Computed values

Compound  Space group  lab value  Functional  Result
cobalt distannide (CoSn2)  Fm-3m  -  PET-OMAD-S (machine-learned potential)  direction-averaged CLTE at 300 K 15.53 ppm/K; Grüneisen parameter at 300 K 2.263; constant-pressure heat capacity (Cp) at 300 K 73.92 J/(mol K); entropy S at T = 298.15 K 108.63 J/(mol K)
rubidium lanthanum selenide (RbLaSe4)  P4/nbm  -  r²SCAN+rVV10  vibrational contribution to the entropy at 50 K 43.8 J/(mol K); vibrational contribution to the entropy at 100 K 110.4 J/(mol K); vibrational contribution to the entropy at 200 K 200.4 J/(mol K); vibrational contribution to the entropy at 298 K 257.4 J/(mol K); vibrational contribution to the entropy at 600 K 360.0 J/(mol K); vibrational contribution to the entropy at 1000 K 436.2 J/(mol K)
indium gallium aluminum phosphide (InGa2Al2P5)  Imm2  -  PBEsol  lowest optical phonon frequency at Γ (imaginary shown as negative) 66.40 1/cm; relative permittivity εr (electronic contribution, averaged over directions) 9.760; direction-averaged CLTE at 300 K 3.590 ppm/K; Grüneisen parameter at 300 K 0.518; constant-pressure heat capacity (Cp) at 300 K 215.5 J/(mol K); entropy S at T = 298.15 K 258.4 J/(mol K)
intermetallic LuNiAl  P-62m  Sommerfeld coefficient = 6.39 mJ/(mol K²) (heat capacity)  r²SCAN  superconducting gap Δ 0.045 meV; London penetration depth λL 53 nm; coherence length 1500 nm; electronic specific heat coefficient γ including electron-phonon enhancement 6.2 mJ/(K² mol of formula units); N(EF) for both spins 0.62 per eV per atom; Drude plasma frequency 4.4 eV